Simulation summary

Compound & Space group & Method & EFG tensor eigenvalue V$_{zz}$ for Sc [×10²¹ V/m²] & EFG asymmetry parameter η at the Sc site & Sc quadrupolar coupling constant C$_Q$ (absolute value) [MHz] & max. NQR freq. (Sc) [MHz] & EFG tensor eigenvalue V$_{zz}$ for Hf [×10²¹ V/m²] & EFG asymmetry parameter η at the Hf site \\
\hline
Sc$_3$Hf$_3$NbN$_8$ & No. 166 & DFT (r2SCAN) & 0.40 & 0.18 & 2.15 & 0.459 & -3.61 & 0.53 \\